Computed values

Sc2Sr3TeO9 in P-3m1, holes / r²SCAN + spin-orbit coupling / S at carrier concentration 1e+18 cm⁻³ and T = 300 K: 599 μV K⁻¹ / S at carrier concentration 1e+19 cm⁻³ and T = 300 K: 403 μV K⁻¹ / S at carrier concentration 1e+20 cm⁻³ and T = 300 K: 228 μV K⁻¹ / S at carrier concentration 1e+21 cm⁻³ and T = 300 K: 123 μV K⁻¹
KNaLiAu3P2 in R3m / AM05 / enthalpy of formation: -0.39 eV/atom
CsSi (cesium monosilicide) in P-43n / HSE06 / calculated smallest valence-to-conduction band separation at the same k-point: 2.14 eV / bandgap calculated with spin–orbit coupling (SOC): 2.14 eV
Pd3Al in P4/mbm / r²SCAN / shortest Pd–Al distance: 2.51 Å
Be3CdTe4 (331) surface in P-43m / r²SCAN+rVV10 / specific surface energy: 0.59 J m⁻²
BiAg2SbTe4 in I-4m2 / HSE06 / calculated E_gap: 0.00 eV
KCaBr3 (potassium calcium bromide) in Cmcm / r²SCAN+rVV10 / unsigned quadrupole coupling constant (QCC) of Ca: 0.631 MHz / max. NQR freq. (Ca): 0.132 MHz
Zr3N4 (trizirconium tetranitride) in Pnma, vanadium on the Zr site, crystallographic site 4c, frac. coords. [0.07, 0.25, 0.12] / HSE06 / (1+/0) level relative to the valence band maximum: 1.03 eV / (1+/0) level's depth below the conduction band minimum: 0.96 eV / (0/1-) level relative to the valence band maximum: 1.45 eV / (0/1-) level's depth below the conduction band minimum: 0.53 eV
BiLa6Se5 (010) surface in C2/m, film thickness 19.5 Å / PBEsol / specific surface energy: 0.97 J m⁻²
Cr0.75Ti0.25B2 in P6/mmm, random alloy / r²SCAN / volume per atom: 8.0 Å^3/atom
UCe4O10 in I4/m / HSE06 / magnitude of the largest U magnetic moment within atomic spheres: 0.89 μB / magnitude of the largest Ce magnetic moment within atomic spheres: 0.49 μB
HfSr6O8 in Fm-3m, at a temperature of 300 K / r²SCAN / percentage ratio of third-order to harmonic forces under classical thermal sampling: 16 / four-phonon scattering as a percentage of all scattering of heat-carrying phonons: 5 / off-diagonal contribution to lattice thermal conductivity in percent: 7